PET-OMAD-S (machine-learned potential) gives Ga2InPAs2 (space group P3m1) a volume of the conventional unit cell (6 atoms) of 141.6 Å³ and a volume per atom of 23.61 Å³.
PBEsol predicts that BiIn6SbTe4 (space group C2/m) has a cell volume of 694.3 Å³ and a number of atoms in the cell of 24.
optB88-vdW gives zirconium monosilicide (space group Cmmm) a unit cell volume (4 atoms) of 74.41 Å³.
r2SCAN+U gives Mn3CoMgO8 (space group C2/m) a unit-cell volume (Z = 2) of 280.8 Å³ and a volume per atom of 10.80 Å³.
r2SCAN+rVV10 predicts that potassium diiodoaurate (space group I-42m) has a unit cell volume of 605.6 Å³ and a number of formula units Z of 4.
r2SCAN predicts that Ca3SiSe (space group P3m1) has a cell volume (Z = 1) of 143.9 Å³.
LDA predicts that Zr2AlGe (space group Amm2) has a conventional cell volume (Z = 2) of 146.6 Å³.
r2SCAN+rVV10 predicts that Ti2Zr3Ge3 (space group P63/mcm) has a cell volume V of 287.8 Å³ and a number of atoms in the cell of 16.